We ran r2SCAN on the (120) surface of Hf3ZrO8 [P2] and found that its surface formation energy is 1.59 J/m^2. When the (01$\bar{1}$1) face of GaCo$_2$Ge$_2$ [P$\bar{3}$m1, trigonal] (outermost layer Ge, subsurface Co) is calculated with r2SCAN, the surface formation energy is 1.25 J/m^2. When the (110) surface of CrAsO4 [Pnma] (ending in O (out of 3 O) over 2 O (out of 3 O) and O) is calculated with r²SCAN+U, the surface formation energy is 1.13 J/m^2. When the (103) face of ZnCd$_2$MgTe$_4$ [I$\bar{4}$, tetragonal] is calculated with r²SCAN+rVV10, the surface formation energy is 0.55 J/m^2. We ran r²SCAN+rVV10 on the (10$\bar{1}$) face of SrLiB$_3$S$_6$ [Cc, monoclinic] and found that its surface formation energy is 0.46 J/m^2. We ran MACE-MPA-0 (machine-learned potential) on the (001) face of Ag$_2$SeO$_4$ [Fddd, orthorhombic] (6.3-Å-thick slab) and found that its surface formation energy is 0.29 J/m^2. When the (100) face of HfGeO$_4$ [P$\bar{4}$2$_1$m, tetragonal] (9.2-Å-thick slab) is calculated with MACE-MPA-0 (machine-learned potential), the surface formation energy is 0.89 J/m^2. We ran PBEsol on the (10$\bar{1}$0) face of IrNaRb$_2$Br$_6$ [P$\bar{3}$m1, trigonal] (6.4-Å-thick slab) and found that its surface formation energy is 0.09 J/m^2.